Task: estimate the DFT (r2SCAN) result for Sc2P (space group P4/nmm).
Answer: modulus of rigidity 69.3 GPa, elastic modulus 168 GPa, Poisson's ratio ν 0.21, density ρ 3.60 g cm⁻³, modulus of hydrostatic compression 96.8 GPa and universal anisotropy index (5G_V/GR + KV/KR − 6) 0.10